First-principles data

skutterudite PrOs₄Sb₁₂ by r2SCAN meta-GGA → n(Sb 5p) per atom summed over filled states 3.2, occupied Sb 5p band centre relative to EF -2.87 eV
LaCoAl₄ in No. 51 by r2SCAN meta-GGA → n(Al 3p) per atom summed over filled states 2.1, occupied Al 3p band centre relative to EF -3.62 eV
PtSn(NH₃)₄Cl₆ in No. 64 by r2SCAN+rVV10 → n(Pt 5d) per atom summed over filled states 8.6, occupied Pt 5d band center relative to the valence band maximum -0.99 eV, n(Sn 5s) per atom summed over filled states 1.1, occupied Sn 5s band center relative to the valence band maximum -8.82 eV, n(Sn 5p) per atom summed over filled states 1.1, occupied Sn 5p band center relative to the valence band maximum -4.12 eV
YScO₃ in No. 148 by r2SCAN meta-GGA → n(Y 4d) per atom summed over filled states 1.2, occupied Y 4d band center relative to the valence band maximum -2.03 eV, n(Sc 3d) per atom summed over filled states 1.2, occupied Sc 3d band center relative to the valence band maximum -1.94 eV, n(O 2p) per atom summed over filled states 5.0, occupied O 2p band center relative to the valence band maximum -1.40 eV
Ba₆PtRu₂O₁₂Cl₂ in No. 164 by r2SCAN meta-GGA → n(Ba 5p) per atom summed over filled states 5.9, occupied Ba 5p band center relative to the valence band maximum -11.82 eV, n(Pt 5d) per atom summed over filled states 7.6, occupied Pt 5d band center relative to the valence band maximum -3.96 eV, n(Ru 4d) per atom summed over filled states 5.6, occupied Ru 4d band center relative to the valence band maximum -4.15 eV
Gd₅V₂O₁₂ in No. 5 by r2SCAN+U → n(Gd 5d) per atom summed over filled states 1.2, occupied Gd 5d band center relative to the valence band maximum -3.33 eV, n(Gd 4f) per atom summed over filled states 7.1, occupied Gd 4f band center relative to the valence band maximum -3.02 eV, n(V 3d) per atom summed over filled states 2.9, occupied V 3d band center relative to the valence band maximum -4.26 eV
alpha-BiB₃O₆ by r2SCAN meta-GGA → n(Bi 6s) per atom summed over filled states 1.8, occupied Bi 6s band center relative to the valence band maximum -7.80 eV, n(Bi 6p) per atom summed over filled states 1.3, occupied Bi 6p band center relative to the valence band maximum -3.57 eV, n(B 2p) per atom summed over filled states 1.1, occupied B 2p band center relative to the valence band maximum -5.10 eV
CsCaCuH₄ in No. 11 by r2SCAN meta-GGA → n(Cs 5p) per atom summed over filled states 6.0, occupied Cs 5p band center relative to the valence band maximum -8.83 eV, n(Cu 3d) per atom summed over filled states 9.8, occupied Cu 3d band center relative to the valence band maximum -1.79 eV, n(H 1s) per atom summed over filled states 1.5, occupied H 1s band center relative to the valence band maximum -2.86 eV
BaIn₂HfF₈ in No. 10 by r2SCAN meta-GGA → n(Ba 5p) per atom summed over filled states 5.9, occupied Ba 5p band center relative to the valence band maximum -11.63 eV, n(In 5s) per atom summed over filled states 1.8, occupied In 5s band center relative to the valence band maximum -1.60 eV, n(In 5p) per atom summed over filled states 0.4, occupied In 5p band center relative to the valence band maximum -4.18 eV
YNiZn in No. 189 by r2SCAN meta-GGA → n(Y 4d) per atom summed over filled states 2.4, occupied Y 4d band centre relative to EF -2.20 eV, n(Ni 3d) per atom summed over filled states 9.0, occupied Ni 3d band centre relative to EF -1.80 eV, n(Zn 3d) per atom summed over filled states 9.9, occupied Zn 3d band centre relative to EF -7.21 eV
Sc2Co5GeB2 in P4/mbm by r2SCAN meta-GGA → n(Ge 4p) per atom summed over filled states 3.1, occupied Ge 4p band centre relative to EF -4.26 eV, n(B 2p) per atom summed over filled states 2.7, occupied B 2p band centre relative to EF -4.20 eV
CuInHfS₃ in No. 11 by r2SCAN meta-GGA → n(Cu 3d) per atom summed over filled states 9.7, occupied Cu 3d band center relative to the valence band maximum -2.45 eV, n(In 5s) per atom summed over filled states 1.9, occupied In 5s band center relative to the valence band maximum -3.25 eV, n(In 5p) per atom summed over filled states 0.9, n(Hf 5d) per atom summed over filled states 2.7
La₂Pt₃AlSi₄ in No. 115 by r2SCAN meta-GGA → n(Al 3p) per atom summed over filled states 2.1, occupied Al 3p band centre relative to EF -4.54 eV, n(Si 3p) per atom summed over filled states 2.8, occupied Si 3p band centre relative to EF -3.86 eV
C15H14Br2N2O3 in P-1 by r2SCAN+rVV10 → n(N 2p) per atom summed over filled states 3.3, occupied N 2p band center relative to the valence band maximum -5.49 eV, n(Br 4p) per atom summed over filled states 5.0, occupied Br 4p band center relative to the valence band maximum -2.65 eV
Ba₄AuTe₃ in No. 47 by r2SCAN+rVV10 → n(Te 5p) per atom summed over filled states 5.4, occupied Te 5p band centre relative to EF -3.04 eV
Zr5Ga2Ge in I4/mcm by r2SCAN meta-GGA → n(Ge 4s) per atom summed over filled states 1.4, occupied Ge 4s band centre relative to EF -8.85 eV, n(Ge 4p) per atom summed over filled states 3.2, occupied Ge 4p band centre relative to EF -2.72 eV
C₁₀H₂₀O₇ in No. 2 by r2SCAN+rVV10 → n(C 2p) per atom summed over filled states 2.7, occupied C 2p band center relative to the valence band maximum -4.78 eV, n(H 1s) per atom summed over filled states 0.6, occupied H 1s band center relative to the valence band maximum -5.32 eV, n(O 2p) per atom summed over filled states 4.8, occupied O 2p band center relative to the valence band maximum -3.80 eV
Tl₃ZnBr₅ in No. 140 by r2SCAN+rVV10 → n(Tl 6s) per atom summed over filled states 1.9, occupied Tl 6s band center relative to the valence band maximum -3.55 eV, n(Tl 6p) per atom summed over filled states 0.8, n(Zn 3d) per atom summed over filled states 10, occupied Zn 3d band center relative to the valence band maximum -6.16 eV, n(Br 4p) per atom summed over filled states 5.5
Zr₆ON₅ in No. 12 by r2SCAN meta-GGA → n(Zr 4d) per atom summed over filled states 2.5, occupied Zr 4d band centre relative to EF -4.22 eV, n(O 2p) per atom summed over filled states 5.0, occupied O 2p band centre relative to EF -7.01 eV, n(N 2p) per atom summed over filled states 4.1, occupied N 2p band centre relative to EF -5.53 eV
Eu₂MgVO₆ in No. 12 by r2SCAN meta-GGA → n(O 2p) per atom summed over filled states 4.9, occupied O 2p band centre relative to EF -3.95 eV
Mg₂Hf₃Zn₂ in No. 65 by r2SCAN meta-GGA → n(Hf 5d) per atom summed over filled states 3.2, occupied Hf 5d band centre relative to EF -1.67 eV, n(Zn 3d) per atom summed over filled states 10, occupied Zn 3d band centre relative to EF -7.51 eV
CoF3 in C2/c by r2SCAN+U → n(Co 3d) per atom summed over filled states 6.6, occupied Co 3d band center relative to the valence band maximum -4.33 eV, n(F 2p) per atom summed over filled states 5.7, occupied F 2p band center relative to the valence band maximum -2.26 eV
CaPdF₅ in No. 15 by r2SCAN meta-GGA → n(Pd 4d) per atom summed over filled states 7.9, occupied Pd 4d band center relative to the valence band maximum -3.13 eV, n(F 2p) per atom summed over filled states 5.7, occupied F 2p band center relative to the valence band maximum -4.07 eV
Sr3Ag4Zn2 in C2/m by r2SCAN meta-GGA → n(Ag 4d) per atom summed over filled states 9.9, occupied Ag 4d band centre relative to EF -5.04 eV, n(Zn 3d) per atom summed over filled states 10, occupied Zn 3d band centre relative to EF -7.53 eV